We ran r²SCAN shifted to the HSE06 gap on Ca2AgP (P21/m, No. 11) and found that its long-wavelength refractive index is 3.83, its high-frequency relative permittivity is 14.7, its refractive index at 589 nm is 3.42, its static electronic birefringence is 0.458, its birefringence at 589 nm is 1.746 and its direct absorption onset at α = 1 μm⁻¹ is 0.82 eV.
When Ra2Pt3O8 (C2/m, No. 12) is calculated with r²SCAN shifted to the HSE06 gap, the long-wavelength refractive index is 2.26, the high-frequency relative permittivity is 5.10, the refractive index at 589 nm is 2.38, the static electronic birefringence is 0.196, the birefringence at 589 nm is 0.225 and the direct absorption onset at α = 1 μm⁻¹ is 2.48 eV.
We ran r²SCAN+U shifted to the HSE06 gap on Mn3V2O8 (Cmce) and found that its long-wavelength refractive index is 2.23, its high-frequency relative permittivity is 4.98, its refractive index at 589 nm is 2.36, its static electronic birefringence is 0.018, its birefringence at 589 nm is 0.002 and its Abbe value is 11.
When LiZn2GaSe4 (I-42m, No. 121) is calculated with r²SCAN shifted to the HSE06 gap, the long-wavelength refractive index is 2.40, the high-frequency relative permittivity is 5.76, the refractive index at 589 nm is 2.55, the static electronic birefringence is 0.010, the birefringence at 589 nm is 0.018 and the direct absorption onset at α = 1 μm⁻¹ is 2.82 eV.
We ran r²SCAN+rVV10 shifted to the HSE06 gap on Ba2AsP (Cm, No. 8) and found that its long-wavelength refractive index is 3.19, its high-frequency relative permittivity is 10.1, its refractive index at 589 nm is 3.12, its static electronic birefringence is 0.418, its birefringence at 589 nm is 0.516 and its direct absorption onset at α = 1 μm⁻¹ is 0.71 eV.
We ran r²SCAN shifted to the HSE06 gap on K2TlSc3F12 (R-3m, No. 166) and found that its long-wavelength refractive index is 1.48, its high-frequency relative permittivity is 2.20, its refractive index at 589 nm is 1.50, its static electronic birefringence is 0.049, its birefringence at 589 nm is 0.053 and its Abbe value is 54.
We ran r²SCAN shifted to the HSE06 gap on Rb3VO3Se (P21/m, No. 11) and found that its long-wavelength refractive index is 1.84, its high-frequency relative permittivity is 3.37, its refractive index at 589 nm is 1.89, its static electronic birefringence is 0.089, its birefringence at 589 nm is 0.132 and its Abbe value is 19.
When Ba2InO3Cl (P4/nmm) is calculated with r²SCAN shifted to the HSE06 gap, the long-wavelength refractive index is 1.92, the high-frequency relative permittivity is 3.67, the refractive index at 589 nm is 1.95, the static electronic birefringence is 0.003, the birefringence at 589 nm is 0.002 and the Abbe value is 32.
When CsTiW2O8 (C2/m, No. 12) is calculated with r²SCAN+U shifted to the HSE06 gap, the long-wavelength refractive index is 1.82, the high-frequency relative permittivity is 3.33, the refractive index at 589 nm is 1.90, the static electronic birefringence is 0.045, the birefringence at 589 nm is 0.090 and the direct absorption onset at α = 1 μm⁻¹ is 2.48 eV.
When Mn3Fe5O12 (P1) is calculated with r²SCAN+U shifted to the HSE06 gap, the long-wavelength refractive index is 2.33, the high-frequency relative permittivity is 5.45, the refractive index at 589 nm is 2.57, the static electronic birefringence is 0.092, the birefringence at 589 nm is 0.176 and the direct absorption onset at α = 1 μm⁻¹ is 2.24 eV.
We ran r²SCAN+rVV10 shifted to the HSE06 gap on KPbBiSe3 (P21/m) and found that its long-wavelength refractive index is 3.27, its high-frequency relative permittivity is 10.7, its refractive index at 589 nm is 4.18, its static electronic birefringence is 0.204, its birefringence at 589 nm is 0.625 and its direct absorption onset at α = 1 μm⁻¹ is 1.82 eV.
When C13H18BrNO2 (P-1, No. 2) is calculated with r²SCAN+rVV10 shifted to the HSE06 gap, the long-wavelength refractive index is 1.76, the high-frequency relative permittivity is 3.09, the refractive index at 589 nm is 1.81, the static electronic birefringence is 0.401, the birefringence at 589 nm is 0.480 and the Abbe value is 18.